Simulation summary

Task: estimate the G0W0@HSE06 result for FeO (I4/mmm).
Answer: minimum spin-conserving direct band gap (HSE06+G0W0) 2.83 eV, energy separation between spin-up and spin-down conduction band minima from one-shot GW on HSE06 0.00 eV, G₀W₀(HSE06) fundamental gap 2.43 eV and VBM spin splitting (G0W0, HSE06 starting point) 0.00 eV